Calculated properties

PBEsol, harmonic, at constant volume run on Lu2CdTiO6 (space group R3) finished: harmonic Cv(298 K) from PBEsol = 200 J/(mol K)
PBEsol, harmonic, at constant volume run on LaAu2 (space group I4/mmm) finished: harmonic Cv(298 K) from PBEsol = 73.8 J/(mol K)
PBEsol, harmonic, at constant volume run on Hf2ZrTiH4 (space group Cmmm), element: H finished: harmonic Cv(298 K) from PBEsol = 103.2 J/(mol K)
PBEsol, harmonic, at constant volume run on Ba4N2ClF (space group R-3m) finished: harmonic Cv(298 K) from PBEsol = 191.2 J/(mol K)